Computed values

AuPdTi4 (P4/mmm)
functional: r2SCAN meta-GGA
width of the photon-energy range with hyperbolic dispersion: 0.00 eV
average interband ε₂ between 800 and 2500 nm: 39

Sn4AgIr3Sr2 (P-4m2)
functional: r2SCAN meta-GGA
width of the photon-energy range with hyperbolic dispersion: 0.00 eV
average interband ε₂ between 800 and 2500 nm: 41

Sn3PdSr3Ge2 (P-62m)
functional: r2SCAN meta-GGA
width of the photon-energy range with hyperbolic dispersion: 0.00 eV
average interband ε₂ between 800 and 2500 nm: 27

AgRuSr2N (P4/mmm)
functional: r2SCAN meta-GGA
width of the photon-energy range with hyperbolic dispersion: 0.00 eV
average interband ε₂ between 800 and 2500 nm: 21

ZnAu2Y4 (R-3m)
functional: r2SCAN meta-GGA
width of the photon-energy range with hyperbolic dispersion: 0.00 eV
average interband ε₂ between 800 and 2500 nm: 33

ZnIn5 (P-6m2)
functional: r2SCAN meta-GGA
width of the photon-energy range with hyperbolic dispersion: 0.00 eV
average interband ε₂ between 800 and 2500 nm: 76

Ba2Au3Zn4In (P-4m2)
functional: r2SCAN meta-GGA
width of the photon-energy range with hyperbolic dispersion: 0.00 eV
average interband ε₂ between 800 and 2500 nm: 39

PdPtAl (P63/mmc)
functional: r2SCAN meta-GGA
width of the photon-energy range with hyperbolic dispersion: 0.00 eV
average interband ε₂ between 800 and 2500 nm: 26

SrCu10In (Pmmm)
functional: r2SCAN meta-GGA
width of the photon-energy range with hyperbolic dispersion: 0.00 eV
average interband ε₂ between 800 and 2500 nm: 43

GaAu3Mg (Pmmn)
functional: r2SCAN meta-GGA
width of the photon-energy range with hyperbolic dispersion: 0.00 eV
average interband ε₂ between 800 and 2500 nm: 32

NiOBr (P4/nmm)
functional: r²SCAN+U+rVV10
width of the photon-energy range with hyperbolic dispersion: 3.17 eV
average interband ε₂ between 800 and 2500 nm: 3.0

PdTi3O (Cmcm)
functional: r2SCAN meta-GGA
width of the photon-energy range with hyperbolic dispersion: 0.00 eV
average interband ε₂ between 800 and 2500 nm: 45

PdNi3Sr2Sb4 (P-4m2)
functional: r2SCAN meta-GGA
width of the photon-energy range with hyperbolic dispersion: 0.00 eV
average interband ε₂ between 800 and 2500 nm: 29

AuPd2Ca2 (C2/c)
functional: r2SCAN meta-GGA
width of the photon-energy range with hyperbolic dispersion: 0.00 eV
average interband ε₂ between 800 and 2500 nm: 28

CuSrAs2 (I4/mmm)
functional: r2SCAN meta-GGA
width of the photon-energy range with hyperbolic dispersion: 1.37 eV
average interband ε₂ between 800 and 2500 nm: 15

Nb5Rh4Au (P4/mmm)
functional: r2SCAN meta-GGA
width of the photon-energy range with hyperbolic dispersion: 0.00 eV
average interband ε₂ between 800 and 2500 nm: 41